Computed values

Ti4N4IBr3 [P4mm] was studied in r2SCAN, where its B_0 equals 28 GPa. Within r2SCAN, AgGe2As3 [Cc, no. 9] is found to have a B_0 of 64 GPa. SrBiO2F [P2_1/m, no. 11] was studied in r2SCAN, where its B_0 equals 43 GPa. Within r2SCAN, Mg2Ni2Ge [Immm, no. 71] is found to have a B_0 of 98 GPa. Co3Zn2 [R-3m, no. 166] was studied in r2SCAN, where its B_0 equals 162 GPa. Within r2SCAN, Ti4AgAl5 [P4/mmm] is found to have a B_0 of 120 GPa. Within r2SCAN, spinel CoRh2O4 is found to have a B_0 of 203 GPa. Hf3N4 [C2/m, no. 12] was studied in r²SCAN+rVV10, where its B_0 equals 213 GPa. When Hf3N4 (cubic (c-Hf3N4), I-43d) is measured, the bulk modulus is 227 GPa.